Computed values

PET-MAD-S 1.6 (machine-learned potential) run on Cu2InGaSe4 in I-4 finished: mixing energy relative to CuInSe2 and CuGaSe2 in the I-42m structure = -6.016 meV atom⁻¹